DFT results

Crystal, Symmetry, Theory, Result
HgZnSe₂, "P3m1, trigonal", PET-OMAD-S (machine-learned potential), volume of the unit cell 101.7 Å³; number of formula units Z 1
Sn2SiGe5, Cm, GFN1-xTB (tight binding), volume of the conventional unit cell 410.2 Å³; number of atoms in the cell 16; volume per atom 25.63 Å³
GeSb₂Te₄, "R3m, rhombohedral", rev-vdW-DF2, "cell volume (hexagonal axes, 21 atoms) 654.7 Å³"
L10 NiFe, P4/mmm, PET-OMat-S (machine-learned potential), unit cell volume 22.39 Å³; number of formula units Z 1; volume per atom 11.19 Å³
HfSn₃O₈, "P4̄m2, tetragonal", DFT-PBE, conventional cell volume (Z = 1) 143.3 Å³
NbIr, "Cmmm, orthorhombic", MACE-MPA-0 (machine-learned potential), unit-cell volume 130.4 Å³; number of atoms in the cell 8
CCrMo, "P3m1, trigonal", PET-OMat-S (machine-learned potential), volume of the unit cell 101.4 Å³; number of atoms in the cell 9; volume per atom 11.27 Å³
IrPd, "P4/mmm, tetragonal", MACE-MPA-0 (machine-learned potential), unit cell volume 29.39 Å³; number of formula units Z 1